compound & space group & case & method & remark & result & experiment \\
\hline
AgIn(SO$_{4}$)$_{2}$ & C2/m, No. 12 & V$_{\mathrm{In}}$ defect, at the allowed chemical potentials that minimize its formation energy & r2SCAN with HSE06 band edges & further charges may be stable & formation energy E$_{f}$ of the defect with charge -2 for a Fermi level at the top of the valence band 5.21 eV; formation energy E$_{f}$ of the defect with charge -3 for a Fermi level at the top of the valence band 7.73 eV & - \\
MoO(PO$_{4}$) & Cc, No. 9 & - & r2SCAN+U & - & modulus of rigidity 45.5 GPa; Young's modulus (Y) 111 GPa; Poisson coefficient 0.22; ρ$_{calc}$ 3.96 g/cm³; bulk modulus under hydrostatic loading 51.0 GPa; universal anisotropy index (5G_V/G$_{R}$ + K$_{V}$/K$_{R}$ − 6) 2.1 & MoO(PO4) (P4/n): density 4.19 g/cm³ (single crystal, X-ray density, X-ray diffraction) \\